Simulation summary

[B3LYP] Ag3PO4 in P-43n: cell volume V (Z = 2) = 231.5 Å³
[PBEsol] yttrium orthoscandate in R3c: cell volume V (hexagonal axes) = 378.7 Å³, number of formula units Z = 6, volume per atom = 12.62 Å³
[HSE06] δ-Pd2Al3 in P-3m1: cell volume V (Z = 1) = 79.39 Å³
[r2SCAN] In3O4 in C2/c: cell volume V (Z = 16) = 1541 Å³
[HSE06] cesium sodium indium chloride in Fm-3m: cell volume V = 1211 Å³, number of atoms in the cell = 40, volume per atom = 30.27 Å³
[SevenNet-l3i5 (machine-learned potential)] Sc4Bi3S in Cmmm: cell volume V (16 atoms) = 401.8 Å³
[r2SCAN+rVV10] GaSn3As5 in P1: cell volume V (Z = 4) = 950.4 Å³, volume per atom = 26.40 Å³
[r2SCAN] Mg2Pt2Si3 in C2/m: cell volume V = 222.4 Å³, number of atoms in the cell = 14